SrLa3Mg4 (I4_1/amd, #141) by r²SCAN -> volume of the unit cell 1047 Å³, number of atoms in the cell 32
Li4Ti11B6O12 (P2_1/m, #11) by r²SCAN -> volume of the unit cell (Z = 2) 586.1 Å³
Co3PdCu2 (P3m1, #156) by GGA-PBEsol -> volume of the unit cell 69.47 Å³, number of formula units Z 1, volume per atom 11.58 Å³
Rb6CdF8 (Fm-3m, #225) by r²SCAN -> volume of the unit cell 1365 Å³, number of atoms in the cell 60, volume per atom 22.75 Å³
Pd6BiSb3Se4 (Cm, #8) by PET-OMAD-S (machine-learned potential) -> volume of the unit cell (28 atoms) 571.8 Å³
In2TaNbO8 (I-4m2, #119) by MACE-MPA-0 (machine-learned potential) -> volume of the unit cell 305.6 Å³, number of formula units Z 2
SrAg4Sb2 (R-3m, #166) by r²SCAN -> volume of the unit cell (hexagonal axes) 495.0 Å³, number of atoms in the cell 21, volume per atom 23.57 Å³
KPdAs3 (Cmcm, #63) by HSEsol -> volume of the unit cell 652.0 Å³, number of formula units Z 4
RaB6 (Pm-3m) by r²SCAN -> volume of the unit cell (7 atoms) 80.64 Å³
RbBiMgMnO6 (P312, #149) by r2SCAN+rVV10 -> volume of the unit cell 161.3 Å³, number of atoms in the cell 10
SrPb2WO6 (P2_1/c, #14) by GGA-PBE -> volume of the unit cell (Z = 2) 313.0 Å³, volume per atom 15.65 Å³
sodium aluminum sulfate (C2/m, #12) by r2SCAN+rVV10 -> volume of the unit cell (24 atoms) 271.0 Å³
MoRu6Ga5 (Cmmm, #65) by r²SCAN -> volume of the unit cell (24 atoms) 328.3 Å³
cubic scandium oxide by MACE-MPA-0 (machine-learned potential) -> volume of the unit cell 975.1 Å³, number of atoms in the cell 80
PbB2ZrS5O (P1) by SevenNet-l3i5 (machine-learned potential) -> volume of the unit cell (Z = 1) 209.5 Å³, volume per atom 20.95 Å³
Ni2P (P-62m) by LDA -> volume of the unit cell 94.23 Å³, number of atoms in the cell 9
BaCa2Sc4O9 (R-3m) by mBEEF -> volume of the unit cell (hexagonal axes) 678.6 Å³, number of formula units Z 3, volume per atom 14.14 Å³
Zr6AuZn (Pm-3, #200) by PET-OMat-S (machine-learned potential) -> volume of the unit cell 167.8 Å³, number of atoms in the cell 8, volume per atom 20.98 Å³
Ba2CdSe3 (Pnma, #62) by r²SCAN -> volume of the unit cell (Z = 4) 760.8 Å³, volume per atom 31.70 Å³
lithium borocarbide (P-6m2, #187) by HSEsol -> volume of the unit cell 22.65 Å³, number of atoms in the cell 3
SrFe2O4 (Pnma, #62) by r2SCAN+U -> volume of the unit cell (28 atoms) 318.6 Å³
CaAuGa6 (P4/mmm, #123) by GGA-PBEsol -> volume of the unit cell (8 atoms) 155.0 Å³
LiCaTaS4 (Pnma, #62) by r²SCAN -> volume of the unit cell (Z = 4) 684.3 Å³
SnSi3O8 (P3m1) by r²SCAN -> volume of the unit cell 232.3 Å³, number of formula units Z 1